PET-MAD-S 1.6 (machine-learned potential) gives Rb$_{2}$NaAgTiSe$_{4}$ in C222, no. 21 a cell volume V of 565.7 Å³, a number of formula units Z of 2 and a volume per atom of 31.43 Å³. PBE gives Hf$_{2}$Ir$_{2}$Sn in P$\bar{3}$m1, no. 164 a cell volume V of 101.6 Å³ and a number of formula units Z of 1. TM predicts that YBiO$_{2}$F$_{2}$ in P$\bar{4}$m2, no. 115 has a cell volume V of 84.20 Å³, a number of formula units Z of 1 and a volume per atom of 14.03 Å³. PBE gives ordered Sn$_{0.0625}$Si$_{0.3125}$Ge$_{0.625}$ in Imm2, no. 44 a cell volume V (32 atoms) of 748.1 Å³. r2SCAN predicts that TiO$_{2}$ in C2/m, no. 12 has a cell volume V (Z = 6) of 210.3 Å³. MS1 gives stannite-type Cu$_{2}$CdGeTe$_{4}$ a cell volume V (Z = 2) of 451.9 Å³. r2SCAN gives TiPt$_{2}$Ni in P4/mmm, no. 123 a cell volume V (Z = 1) of 55.62 Å³. r2SCAN predicts that HfMn$_{2}$Ga$_{5}$ in I4/mmm, no. 139 has a cell volume V (Z = 2) of 244.3 Å³. PET-OMat-S (machine-learned potential) gives HfMo5 in P4/mmm a cell volume V of 99.25 Å³ and a number of atoms in the cell of 6. r2SCAN predicts that Ta$_{3}$RhIr$_{2}$ in P4/mmm, no. 123 has a cell volume V of 94.56 Å³, a number of atoms in the cell of 6 and a volume per atom of 15.76 Å³. rVV10 gives YbMn2Sb2 in P-3m1 (remark: not the ground state; doubtful: it relaxed to a cell whose proportions differ from the given one's by over 8%) a cell volume V of 123.0 Å³ and a number of formula units Z of 1. LDA predicts that Pb6SSe3Te2 in Pmm2 has a cell volume V (Z = 1) of 339.9 Å³.